Computed values

DFT-r2SCAN predicts that a Br-for-Ge substitution in pyrite-type GeN₂ (on 1 of 8 sublattice sites) has a ΔE_sub of 8.39 eV.